Calculated properties

1. tetragonal ordered Hf0.5Ti0.5Sn2 in I422, tetragonal: r²SCAN+D3(BJ)-ATM mean density of states in a window of roughly ±0.4 eV centred on EF 0.513 states/eV per atom
2. orthorhombic Zr3Co3GaSi2 in Pnma, orthorhombic: DFT (r2SCAN) maximum local moment m_max 1.17 μB, magnetization 0.00 T, magnitude of the spin polarisation P at the Fermi energy 0.00 %, energy of the lowest non-ferromagnetic order relative to the ferromagnetic state -44 meV per magnetic atom
3. HfCo4As2 in P42/mnm: DFT (r2SCAN) net magnetization 0.0 μB per atom
4. Pt4S2Se5Te in P3m1: rVV10 lowest ω_opt(Γ) (< 0 if imaginary) 22.16 cm⁻¹
5. K2Mg2AsP in P4mm, O on As's site, in the growth that favours it most: r²SCAN+rVV10 with HSE06 band edges formation energy at the VBM for charge state +1 0.41 eV, formation energy at the VBM for charge state 0 2.08 eV, formation energy at the VBM for charge state -1 4.61 eV
6. SiC, diffusion of interstitial P, 4H, -1 charge state: RPA+ on r²SCAN's orbitals (remark: this method missed its lab check) diffusion barrier in the (0 0 1) plane 1.32 eV
7. cubic NpB12 (001) surface in Fm-3m, cubic, thickness t = 3.7 Å: DFT (PBEsol) (remark: doubtful) maximum site-projected spin moment 3.046 μB
8. monoclinic Ti3NiBi in P21/m, monoclinic: DFT (r2SCAN) zz component of the Ni electric-field-gradient tensor in its principal axis system 4.43 ×10²¹ V/m², (Vxx − Vyy)/Vzz at the Ni site 0.45, size of the Ni NMR quadrupolar coupling CQ 17.4 MHz, highest Ni NQR frequency 8.97 MHz, zz component of the Bi electric-field-gradient tensor in its principal axis system 16.5 ×10²¹ V/m², (Vxx − Vyy)/Vzz at the Bi site 0.43
9. monoclinic NbSe3 in P21/m, monoclinic, absolute temperature 600 K: r²SCAN+rVV10 Λ_median of heat-carrying phonons 25 nm, median heat-carrier speed 2.0 km s⁻¹, median phonon lifetime (heat-carrying modes) 11 ps
10. InCrO4 in Cmcm: r²SCAN+U In RMS displacement per axis at 0 K 0.036 Å, Cr RMS displacement per axis at 0 K 0.039 Å, O RMS displacement per axis at 0 K 0.059 Å
11. Sr2GeS4 in Pnma: r²SCAN+rVV10 effective mass of electrons 1.10 m0
12. CdI2-type SiS2, shear strain of +2.4% between the [11-20] and [0001] directions: DFT-LDA strain-induced change in total energy 0.395 meV atom⁻¹, σ_shear 0.287 GPa
13. trigonal Ba3ZrSn2O9 in P-3m1, trigonal, absolute temperature 300 K: DFT (r2SCAN) lattice thermal conductivity κL 7.4 W/mK, lattice thermal conductivity κl in the absence of isotopic disorder 7.4 W/mK, phonon thermal conductivity for a grain size of 100 nm 5.2 W/mK, lattice thermal diffusivity αL 3.1 mm²/s, volumetric heat capacity at constant volume 2.38 MJ/(m³ K), anharmonic phonon line width in % of frequency (heat-capacity-weighted average) 2.0
14. rhombohedral Bi6GeSe10 in R-3m, rhombohedral: r²SCAN+SOC (remark: The undoped crystal's own electrons and holes change the coefficient by 10 μV/K or more up to 10¹⁸ per cm³ at 300 K, up to 10¹⁹ at 600 K and up to 10²⁰ at 900 K, and the second set's often at heavier doping and lower temperature too. Those values, of which some even have their sign reversed, hang on the gap, and on giving electrons and holes the same relaxation time. r2SCAN usually makes a gap too narrow. HSE06 gives these bands a gap of 0.18 eV) intrinsic σ/τ along the a axis at room temperature 0.14 ×10¹⁸ per Ω m s, intrinsic σ/τ along the a axis at 600 K 0.99 ×10¹⁸ per Ω m s, intrinsic σ/τ along the a axis at 900 K 2.8 ×10¹⁸ per Ω m s
15. orthorhombic NH4CaCl3 in Pmc21, orthorhombic: DFT (r2SCAN) formation energy -1.4 eV atom⁻¹
16. tetragonal CuMoSbO6 in P42nm, tetragonal: r²SCAN+U effective mass of electrons 2.20 m0
17. tetragonal YZnGe2 in I4/mmm, tetragonal: DFT (r2SCAN) unscreened Drude plasma energy 4.56 eV, lowest bare plasma energy over all polarisations 3.60 eV, lowest volume plasmon energy Ep 15.56 eV, localized surface plasmon resonance quality factor −ε1/ε2 at 633 nm 0.05, solar absorptance of an opaque sample 41 %, luminous transmittance T_lum for a 10 nm thin film 30 %
18. tetragonal V8N in P42/mnm, tetragonal: DFT (r2SCAN) maximum phonon wavenumber 722 cm⁻¹, average phonon wavenumber 273 cm⁻¹, Debye temperature θD from the average phonon frequency 523 K, largest phonon band gap 166 cm⁻¹, energy of zero-point lattice vibrations 50.7 meV atom⁻¹, cv at 298 K 0.455 J/(g K)
19. cubic ZrRuFeSn in F-43m, cubic, cell parameters taken from ZrRuFeGe: WC net magnetization 0.0 μB per atom
20. orthorhombic La4AgN in Pmmn, orthorhombic: DFT (r2SCAN) density of states at the Fermi level 0.98 per eV per atom
21. hexagonal CaBi4Si3O13 in P63, hexagonal: DFT (r2SCAN) (remark: without LO-TO splitting) ω_max(Γ) 1022 cm⁻¹
22. monoclinic NiCo(PO4)2 in P21/m, monoclinic: r²SCAN+U largest spin magnetic moment in an atom-centered sphere 3.02 μB
23. monoclinic Sr3CeTh2N6 in C2/m, monoclinic: r²SCAN shifted to the HSE06 gap theoretical excess of the optical onset over the energy gap 0.09 eV, threshold energy for direct absorption of 10 per micrometer 2.40 eV, direct contribution to the absorption coefficient at 589 nm 3.2 per μm, ideal PCE at 0.5 μm absorber thickness (direct transitions only) 20.8 %
24. orthorhombic LiRhHfO4 in Imma, orthorhombic: hybrid DFT (HSE06) volume 12 Å3/atom
25. tetragonal ZrTiPd2Si2 in P-4m2, tetragonal: vdW-DF-cx theoretical electronic band gap 0.7 eV
26. trigonal In5GaSb6 in P3m1, trigonal: PET-OMAD-S (machine-learned potential) lowest ω_opt(Γ) (< 0 if imaginary) 22.08 cm⁻¹
27. triclinic K4Cu2Te2S in P-1, triclinic: DFT (r2SCAN) net magnetization 0.0 μB per atom
28. BaSn2S5 in Pccn, on the r2SCAN+rVV10 structure: an optimally tuned hybrid with spin-orbit coupling theoretical electronic band gap 2.9 eV [measured: BaSn2S5 (orthorhombic): band gap = 2.35 eV (single crystal, approximate value)]
29. rhombohedral Ba2Sr(BO3)2 in R-3m, rhombohedral: DFT (r2SCAN) number of electrons in occupied 5p states per Ba atom 5.9, occupied Ba 5p band center relative to the valence band maximum -11.11 eV, number of electrons in occupied 2p states per B atom 1.1, occupied B 2p band center relative to the valence band maximum -3.94 eV, number of electrons in occupied 2p states per O atom 5.2, occupied O 2p band center relative to the valence band maximum -2.30 eV
30. Ca2PbCdCl8 in P2/m: r²SCAN+rVV10 number of electrons in occupied 6s states per Pb atom 2.0, occupied Pb 6s band center relative to the valence band maximum -5.73 eV, number of electrons in occupied 6p states per Pb atom 1.2, number of electrons in occupied 4d states per Cd atom 10, occupied Cd 4d band center relative to the valence band maximum -7.02 eV, number of electrons in occupied 3p states per Cl atom 5.7
31. monoclinic SrCoSbO5 in C2/c, monoclinic: r²SCAN+U net magnetization 0.0 μB per atom
32. tetragonal Ba2OTe in P4/nmm, tetragonal, Tm_Ba, crystallographic site 2a located at 0.75, 0.25, 0: r²SCAN+rVV10 with HSE06 band edges (remark: 4f levels left out) (+/0) charge transition level below the CBM 0.02 eV